Calculated properties

Crystal & Space group & Functional & Result \\
\hline
trigonal Li₂MnF₆ (lithium hexafluoromanganate(IV)) & #163 & PBEsol & volume of the conventional unit cell 186.7 Å³; number of atoms in the cell 18 \\
monoclinic AlB₄P₅ & #8 & PBE & cell volume 266.2 Å³; number of formula units Z 2; volume per atom 13.31 Å³ \\
Cs3NiO4 & P21/m & r2SCAN & cell volume V (Z = 2) 369.1 Å³ \\
orthorhombic PtAg₃Cu₄ & #25 & PBEsol & cell volume (Z = 1) 110.8 Å³ \\